{"formula": "neodymium(III) phosphate", "sg": "P6_222, no. 180", "xc": "r2SCAN", "K/μ": 1.94, "longitudinal sound velocity v_L [km s⁻¹]": 6.47, "shear wave velocity [km s⁻¹]": 3.58, "average sound velocity [km s⁻¹]": 3.99, "Debye characteristic temperature [K]": 475, "minimum phonon thermal conductivity [W m⁻¹ K⁻¹]": 1.2}
{"formula": "A15 V3Au", "sg": "Pm-3n, no. 223", "xc": "HSE06", "density of electronic states g(E) within roughly 0.2 eV on either side of the Fermi level [states/eV per atom]": 0.946, "G_VRH [GPa]": 108.4, "Hill Young's modulus E_H [GPa]": 278.1, "elastic stiffness constant C11 [GPa]": 439.2, "elastic stiffness constant C12 [GPa]": 100.5, "elastic stiffness constant C44 [GPa]": 79.76}
{"formula": "ScAl2B2N5", "sg": "Imm2, no. 44", "xc": "PBEsol", "lowest q = 0 optical phonon frequency ν_opt (minus sign if imaginary) [cm^-1]": 120.1, "mean clamped-ion dielectric constant": 5.952, "static refractive index n(0) averaged over directions": 2.440}
{"formula": "AgGa2AsSe2", "sg": "I-4m2, no. 119", "case": "oxygen atom occupying an arsenic lattice site (OAs)", "xc": "r2SCAN+rVV10 with HSE06 band edges", "zero-phonon line for electron capture in charge state 0 [eV]": 0.63, "lattice relaxation energy for electron capture by the 0 charge state [eV]": 0.83, "mean energy of the phonons coupled to electron capture by a center of charge 0 [meV]": 7, "lower bound to the Huang-Rhys S factor for electron capture at a centre in charge state 0": 119.2, "classical electron capture barrier ΔE_b (initial charge 0) [eV]": 0.01}
{"formula": "Zr2CoRhSb2", "sg": "Pm, no. 6", "xc": "r2SCAN", "distance between the nearest zirconium and cobalt atoms [Å]": 2.59, "distance between the nearest cobalt and antimony atoms [Å]": 2.62, "distance between the nearest zirconium and rhodium atoms [Å]": 2.68}
{"formula": "Mg3In4Bi", "sg": "C2/m, no. 12", "xc": "r2SCAN", "distance between the nearest magnesium and indium atoms [Å]": 3.17, "distance between nearest indium atoms [Å]": 3.18, "distance between the nearest magnesium and bismuth atoms [Å]": 3.20}
{"formula": "C6H7Cl2N", "sg": "P-1", "xc": "r2SCAN+rVV10", "electric field gradient V_zz at N [×10²¹ V/m²]": 1.80, "η_Q(N)": 0.07, "magnitude of e²qQ/h at the N site [MHz]": 0.890, "highest N NQR frequency [MHz]": 0.682}
{"formula": "HfAsTe", "sg": "Immm", "xc": "r2SCAN+rVV10", "calculated density [g/cm^3]": 9.15, "decomposition energy (negative if stable) [meV atom⁻¹]": 5, "cohesive energy per atom [eV atom⁻¹]": 5.01, "D(E_F) [per eV per atom]": 0.12}
{"formula": "copper silver sulfide", "sg": "Cmcm, no. 63", "case": "(130) facet", "xc": "the study of adsorption in HSE06+D4 (starting from r2SCAN's structures)", "HSE06-D4 E_ad of H [eV]": 1.05}
{"formula": "BaAu2SnS4", "sg": "C222_1, no. 20", "case": "nitrogen atom occupying a sulfur lattice site (NS), Wyckoff 8c, x = 0.22, y = 0.32, z = 0.01, in the chemical potential limit that most favors the defect", "xc": "r2SCAN+rVV10 with HSE06 band edges", "remark": "further charges may be stable", "defect formation energy at mid-gap [eV]": 3.44}
{"formula": "NiRh4Si2", "sg": "R-3m", "xc": "r2SCAN", "spontaneous magnetization [T]": 0.17, "degree of spin polarisation at the Fermi energy [%]": -12}
{"formula": "CuGa3P2Se2", "sg": "P-4m2, no. 115", "xc": "r2SCAN", "high-frequency relative permittivity": 9.42, "lattice contribution to the static dielectric constant": 2.16, "optical refractive index": 3.07, "birefringence δ": 0.069, "normal-incidence reflectivity from ε_∞": 0.259, "electronic dipole polarizability [Å³ per formula unit]": 29.6}
{"formula": "Co2Si2Ge", "sg": "P-3m1, no. 164", "xc": "SevenNet-0 (machine-learned potential)", "V/N [Å³ per atom]": 12.8}
{"formula": "ZnFeSnO4", "sg": "P4_122, no. 91", "xc": "r2SCAN+U", "∂E_g/∂p [meV/GPa]": 20.1, "calculated dE_g/d ln V [eV]": -3.25, "calculated volume deformation potential of the minimum direct band gap [eV]": -3.26, "normalized volume derivative of the magnetic moment, (V/M)(dM/dV)": 0.07, "bulk modulus (K) [GPa]": 161}
{"formula": "TiCr6Mn2", "sg": "C2/m, no. 12", "xc": "r2SCAN", "calculated density [g/cm^3]": 6.42}
{"formula": "ordered ZnI1.5Cl1.5", "sg": "C2, no. 5", "xc": "r2SCANh", "high-frequency relative permittivity": 3.63, "lowest optical phonon frequency ω_opt(Γ) [cm^-1]": 37, "wavenumber of the highest vibrational mode at the Brillouin zone center with TO–LO splitting [cm^-1]": 310}